Calculated properties

* YZnPO (R-3m), O monovacancy: DD-RSH-CAM (remark: further charges may be stable) (+/2+) CTL above the VBM 0.49 eV, (+/2+) CTL below the CBM 1.79 eV, (0/+) CTL above the VBM 1.09 eV, (0/+) CTL below the CBM 1.19 eV
* Ba<sub>2</sub>Ag<sub>3</sub>InSn<sub>4</sub> (P-4m2): Eliashberg theory (on r2SCAN's linear response, with PBEsol's spin-orbit correction) γ (r2SCAN, with SOC correction if any) 17.00 mJ/(mol K²), anisotropic Eliashberg T<sub>c</sub> (r2SCAN, with any spin-orbit correction) 1.8 K, λ<sub>ep</sub> (r2SCAN, with any SOC correction) 0.69, superconducting critical temperature T<sub>c</sub> (isotropic Migdal–Eliashberg, r2SCAN, with any spin–orbit coupling correction) 1.6 K, clean-limit London penetration depth (r2SCAN, with any spin-orbit correction) 63 nm, ξ<sub>0</sub> (clean limit, r2SCAN + any SOC correction) 324 nm
* CdSnMg<sub>2</sub>Te<sub>4</sub> (I-4): HSE electron band mass 0.52 m0
* amorphous Ge39S61: r2SCAN+rVV10 (remark: a learned potential made the glass) phonon heat capacity C<sub>v</sub>(500 K) in the harmonic approximation 0.499 J/(g K), phonon heat capacity C<sub>v</sub>(600 K) in the harmonic approximation 0.506 J/(g K)
* Sc<sub>2</sub>TiO<sub>5</sub>(100) (Cmc2<sub>1</sub>), Sc<sub>2</sub>TiO<sub>5</sub> termination above Sc<sub>2</sub>TiO<sub>5</sub>: r²SCAN E<sub>surf</sub> 1.00 J/m2
* orthorhombic MgGeN<sub>2</sub>: Boltzmann equation in r2SCAN off-diagonal share of the lattice thermal conductivity at room temperature from r2SCAN Boltzmann transport 0.40 %, anisotropy factor κ<sub>lat</sub>(max)/κ<sub>lat</sub>(min) at room temperature from the BTE with the r2SCAN meta-GGA 1.08, r2SCAN phonon thermal conductivity κ<sub>ph</sub> in the direction of poorest heat conduction at room temperature 62.6 W m-1 K-1, average phonon broadening relative to mode frequency at room temperature from the BTE with the r2SCAN functional 0.41 %, direction-averaged lattice contribution to the thermal conductivity at room temperature from Boltzmann transport theory at the r2SCAN level 65.48 W m-1 K-1
* Cu<sub>2</sub>SiS<sub>3</sub> (Imm2): r²SCAN formation enthalpy -0.54 eV atom⁻¹
* Pd3Au13 (Amm2): r²SCAN Pd 4d contribution to N(E<sub>F</sub>) in states per eV per Pd atom 0.32, Au 5d contribution to N(E<sub>F</sub>) in states per eV per Au atom 0.099
* Fe<sub>4</sub>GaGe<sub>3</sub> (R3): r²SCAN ρλ along the worst axis 29.6 ×10⁻¹⁶ Ω m², degree of transport spin polarisation 51 %
* Co<sub>2</sub>IrNb<sub>4</sub>Se<sub>12</sub> (C2/m): r2SCAN+rVV10 Fermi-level density of states g(E<sub>F</sub>) in the presence of SOC 0.22 per eV per atom
* Y<sub>5</sub>Ge<sub>3</sub> (Fmmm), Zn-for-Ge substitution (9-fold site), 1/12 substitution: HSE substitutional energy 1.48 eV
* Ba2ZnBi2 (Ibam): r2SCAN+SOC (remark: The undoped crystal's own electrons and holes change the coefficient by 10 μV/K or more up to 10²⁰ per cm³ at 300 K, up to 10²⁰ at 600 K and up to 10²⁰ at 900 K, and the second set's often at heavier doping and lower temperature too. Those values hang on the overlap, and on giving electrons and holes the same relaxation time. r2SCAN can close a real gap. HSE06 gives these bands no gap) undoped a-axis Seebeck coefficient at room temperature 40 μV/K, undoped a-axis Seebeck coefficient at 600 K 57 μV/K, undoped a-axis Seebeck coefficient at 900 K 52 μV/K, intrinsic Seebeck coefficient along the b axis at room temperature -28 μV/K, intrinsic Seebeck coefficient along the b axis at 600 K -35 μV/K, intrinsic Seebeck coefficient along the b axis at 900 K -42 μV/K
* YIn<sub>2</sub>Sn<sub>2</sub> (Cmcm): r²SCAN spectral extent of optical hyperbolicity 0.00 eV, interband ε<sub>2</sub> averaged over 800–2500 nm 60
* MnPd<sub>2</sub>Cu (Fm-3m): r²SCAN N(E<sub>F</sub>) 0.20 per eV per atom
* KH2I (Pmmn): optB88-vdW formation enthalpy -0.90 eV atom⁻¹
* NbGe, (001) film, about 10 Å thick, with Ti for the outermost Nb: MS-PBEl electronic DOS in a window of about ±0.2 eV centered on the Fermi energy 0.592 states/eV per atom